[DFT (r2SCAN)] BeV4N5 (R3m): density = 5.64 g/cm³, energy above competing phases = 51 meV/atom, cohesive energy = 5.88 eV/atom, states at Fermi level = 0.28 per eV per atom
[r²SCAN+rVV10] rubidium tin iodide (Pm-3m): density = 4.20 g/cm³, energy above competing phases = 67 meV/atom, cohesive energy = 2.69 eV/atom
[DFT (r2SCAN)] CsNaNpS3 (Cmcm): density = 4.61 g/cm³, cohesive energy = 4.13 eV/atom
[DFT (r2SCAN)] TlPbSCl (Cmc2_1): density = 6.83 g/cm³, energy above competing phases = 27 meV/atom, cohesive energy = 3.18 eV/atom
[DFT (r2SCAN)] CdZnV4O12 (P-1): density = 4.61 g/cm³, energy above competing phases = 4 meV/atom, cohesive energy = 5.39 eV/atom
[DFT (r2SCAN)] V2Ni3Si (R-3m): density = 7.24 g/cm³, energy above competing phases = -7 meV/atom, cohesive energy = 5.09 eV/atom, states at Fermi level = 0.85 per eV per atom
[DFT (r2SCAN)] Li2FeAlO4 (Pmn2_1): density = 3.19 g/cm³, cohesive energy = 5.25 eV/atom
[DFT (r2SCAN)] AlSn2PO6 (P-31c): density = 4.59 g/cm³, energy above competing phases = 145 meV/atom, cohesive energy = 5.19 eV/atom